Pt3Se2 in R32 | DFT-r2SCAN | cell volume V (hexagonal axes, 15 atoms) 282.3 Å³
Lu2TiCoO6 in Fm-3m | SevenNet-l3i5 (machine-learned potential) | unit cell volume 438.1 Å³ | number of atoms in the cell 40
AuZn in P6_3/mmc, hexagonal | DFT-PBEsol | conventional cell volume 71.94 Å³ | number of atoms in the cell 4 | volume per atom 17.99 Å³
ThVO4Br in C2/m, monoclinic | DFT-r2SCAN | cell volume V 501.2 Å³ | number of atoms in the cell 28
Ni2B in I4/mcm, tetragonal | r2SCAN+rVV10 | cell volume V (Z = 4) 101.6 Å³ | volume per atom 8.470 Å³
YTeBr in Pnma, orthorhombic | r2SCAN+rVV10 | unit cell volume 378.2 Å³ | number of formula units Z 4
MgGa2Te4 in I-4, tetragonal | r2SCAN+rVV10 | volume of the unit cell (Z = 2) 446.7 Å³
Cr6Rh5Pt in Immm, orthorhombic | PET-OMat-S (machine-learned potential) | volume of the unit cell 316.4 Å³ | number of atoms in the cell 24
YSi2TaO8 in I-4m2, tetragonal | r2SCAN+D3(BJ)-ATM | unit-cell volume (24 atoms) 262.9 Å³
C20H26CuN4O8 in P-1, triclinic | r2SCAN+rVV10 | cell volume 526.3 Å³ | number of formula units Z 1
CsK2InBr4 in P2/m, monoclinic | r2SCAN+rVV10 | cell volume V 303.8 Å³ | number of formula units Z 1
Pd2Ni2GeSi3 in Pm | DFT-PBE | volume of the conventional unit cell (8 atoms) 112.7 Å³
Y2Ni3AgGe4 in P-4m2, tetragonal | DFT-r2SCAN | unit-cell volume (10 atoms) 166.2 Å³ | volume per atom 16.62 Å³
HfMo2N3 in P-6m2 | MACE-MPA-0 (machine-learned potential) | conventional cell volume 128.7 Å³ | number of formula units Z 2
rock-salt ZnO | MACE-MPA-0 (machine-learned potential) | unit cell volume (Z = 4) 81.43 Å³ | volume per atom 10.18 Å³
Sb2SiS6 in P-4 | r2SCAN+rVV10 | volume of the unit cell (Z = 2) 459.7 Å³ | volume per atom 25.54 Å³
LaFeP in P4/nmm, tetragonal | r2SCAN+rVV10 | cell volume 122.5 Å³ | number of formula units Z 2 | volume per atom 20.42 Å³
PdIn2 in Fm-3m, cubic | r2SCAN+SOC | unit cell volume (12 atoms) 261.1 Å³
Ag5In in R32, rhombohedral | BEEF-vdW | volume of the conventional unit cell (hexagonal axes, Z = 3) 347.1 Å³
ZrAgZnIn in Pmmm | DFT-r2SCAN | unit cell volume 76.36 Å³ | number of atoms in the cell 4
Bi2O3 in C2/c | DFT-r2SCAN | unit cell volume 676.4 Å³ | number of atoms in the cell 40
Bi2SeS2 in Pnma, orthorhombic | r2SCAN+rVV10 | unit cell volume (20 atoms) 522.0 Å³
Ca2CN2H2 in P-3m1, trigonal | PET-OMat-S (machine-learned potential) | unit cell volume (7 atoms) 98.99 Å³ | volume per atom 14.14 Å³
CuGeO3 in P2_1/c, monoclinic | PET-OMAD-S (machine-learned potential) | unit cell volume (20 atoms) 205.2 Å³